DFT results

[r²SCAN+rVV10] FrCeS2 [R-3m]: net magnetic moment μ = 0.2 Bohr magnetons per atom